Q: What does r2SCAN+rVV10 give for AgLa6Te5 (space group C2/m, no. 12)?
A: The elastic tensor component C44 is 42.7 GPa, the elastic tensor component C55 is 44.2 GPa, the elastic tensor component C66 is 28.7 GPa, the elastic tensor component C15 is -21.4 GPa, the elastic tensor component C25 is 21.6 GPa and the elastic tensor component C35 is 0.2 GPa.

Task: estimate the PBEsol result for MgGeP2 (space group P-4m2) (-1% uniaxial strain along [100]).
Answer: wavenumber of the lowest-lying optical phonon at the Brillouin zone centre (negative if imaginary) 87.88 1/cm

Task: estimate the PBEsol with the coupling to phonons result for V3Ti2C5 (space group C2/m, no. 12).
Answer: electronic heat capacity coefficient γel 16.24 mJ/(mol K²)

Task: estimate the r2SCAN result for IrMnTi4 (space group P4/mmm, no. 123).
Answer: CIE 1976 lightness 80, a* -1, b* coordinate in CIELAB colour space 5 and CIELAB chroma C* 5

Task: estimate the r2SCAN result for Ni17Ca2 (space group R-3m, no. 166).
Answer: ρ × λ (worst axis) 14.5 ×10⁻¹⁶ Ω m² and current spin polarisation P 48 %

Task: estimate the r2SCAN result for Ga2Rh2MgLa (space group P-3m1, no. 164).
Answer: spectral extent of optical hyperbolicity 0.00 eV and mean interband ε″ (800–2500 nm) 32

Task: estimate the r2SCAN result for HfRh6Zn5 (space group Cmmm).
Answer: elastic tensor component C11 316 GPa, elastic tensor component C12 111 GPa, elastic tensor component C13 158 GPa, elastic tensor component C22 321 GPa, elastic tensor component C23 157 GPa and elastic tensor component C33 276 GPa

Task: estimate the r2SCAN result for Pt6Rh2Mo (space group P42/mnm, no. 136).
Answer: Mo 4d projected DOS at the Fermi level (states/eV per Mo atom) 0.52, Rh 4d projected DOS at the Fermi level (states/eV per Rh atom) 1.42 and Pt 5d projected DOS at the Fermi level (states/eV per Pt atom) 0.88